First-principles data

Task: estimate the MACE-MPA-0 (machine-learned potential) result for Cs1 Li1 O6 Ta2 (space group Fm-3m, no. 225).
Answer: cell volume V (40 atoms) 534.9 Å³ and volume per atom 13.37 Å³

Q: What does PBEsol give for Mg3Pd6Sn (space group P4/mmm)?
A: The cell volume V is 310.6 Å³ and the number of atoms in the cell is 20.

Task: estimate the r2SCAN result for diamond (C).
Answer: cell volume V 45.24 Å³ and number of atoms in the cell 8

Q: What does MS1 give for Bi2 Ga1 Hf3 Zr3 (space group P-62m, no. 189)?
A: The cell volume V (Z = 1) is 198.4 Å³ and the volume per atom is 22.05 Å³.